Simulation summary

DFT-r2SCAN predicts that Y2NiIr [Fm-3m, No. 225] has a cell volume of 313.3 Å³ and a number of formula units Z of 4.

DFT-r2SCAN gives V5Ru4Co [P4/mmm] a cell volume (10 atoms) of 132.3 Å³ and a volume per atom of 13.23 Å³.

DFT-r2SCAN gives NaAgMoO4 [C2/c, No. 15] a cell volume (Z = 4) of 431.5 Å³.

rev-vdW-DF2 gives SbNbC2 [P63mc, No. 186] a cell volume of 150.4 Å³, a number of formula units Z of 2 and a volume per atom of 18.79 Å³.

r2SCAN+rVV10 predicts that Al2(CN2)3 [R-3c] has a cell volume (hexagonal axes) of 693.7 Å³ and a number of formula units Z of 6.

DFT-r2SCAN gives Ni14Pd2B [I4/mmm, No. 139] a cell volume of 372.6 Å³ and a number of formula units Z of 2.

rigid-ion Morse (force field) gives Ca3Sn2O7 [Cmmm, No. 65] a cell volume (Z = 2) of 322.9 Å³.

SevenNet-l3i5 (machine-learned potential) gives YBO2Se [Cmc21, No. 36] a cell volume (20 atoms) of 401.8 Å³ and a volume per atom of 20.09 Å³.

HSE03 predicts that MgRhCuSn [F-43m] has a cell volume of 252.5 Å³ and a number of atoms in the cell of 16.

DFT-PBEsol predicts that Be3CdZn2S6 [P3m1, No. 156] has a cell volume of 209.1 Å³, a number of formula units Z of 1 and a volume per atom of 17.42 Å³.

DFT-r2SCAN gives CsBa5Ta4Nb2O18 [P-6m2, No. 187] a cell volume of 427.5 Å³, a number of atoms in the cell of 30 and a volume per atom of 14.25 Å³.

SevenNet-l3i5 (machine-learned potential) predicts that Pb4Sn2Bi2O13 [Imm2, No. 44] has a cell volume of 662.4 Å³ and a number of atoms in the cell of 42.

rVV10 predicts that Hf2PtS4Se2 [C2/m, No. 12] has a cell volume (Z = 2) of 410.8 Å³ and a volume per atom of 22.82 Å³.

DFT-PBEsol gives Cd2GeSiBi4 [I-4, No. 82] a cell volume (16 atoms) of 537.8 Å³.

DFT-r2SCAN predicts that PbZnSbF [P4/nmm, No. 129] has a cell volume (8 atoms) of 174.3 Å³ and a volume per atom of 21.79 Å³.

DFT-PBEsol predicts that Hf3ZrSb2As2 [P-6m2, No. 187] has a cell volume of 340.1 Å³, a number of formula units Z of 2 and a volume per atom of 21.25 Å³.

r2SCAN+rVV10 gives CsTl2IrBr8 [P2/m, No. 10] a cell volume (12 atoms) of 374.6 Å³ and a volume per atom of 31.22 Å³.

PET-OMat-S (machine-learned potential) gives Bi2Sb2Se3Te3 [Imm2, No. 44] a cell volume of 619.6 Å³ and a number of atoms in the cell of 20.

DFT-PBEsol gives tungsten [Fm-3m, No. 225] a cell volume (4 atoms) of 63.87 Å³.

DFT-HSE06 gives MnCd3O4 [Pmmm] (remark: not the ground state) a cell volume of 100.3 Å³ and a number of atoms in the cell of 8.

PET-MAD-S 1.6 (machine-learned potential) gives K2AgAs [P63/mmc, No. 194] a cell volume (Z = 2) of 231.3 Å³.

DFT-r2SCAN gives Y6Co2In [Immm, No. 71] a cell volume (Z = 4) of 930.2 Å³ and a volume per atom of 25.84 Å³.

vdW-DF-cx gives Rb3Ga2As2 [R-3m] a cell volume (hexagonal axes, Z = 3) of 794.9 Å³ and a volume per atom of 37.85 Å³.

DFT-r2SCAN predicts that Li4CuZn2Ge2C6 [P-3m1, No. 164] has a cell volume (Z = 1) of 195.0 Å³ and a volume per atom of 13.00 Å³.